- Ba4Te3Se [Pm-3m]: DFT-PBE (remark: doubtful: it includes the strain energy of another functional's geometry) mixing energy relative to BaSe and BaTe in the Fm-3m structure 15.31 meV/atom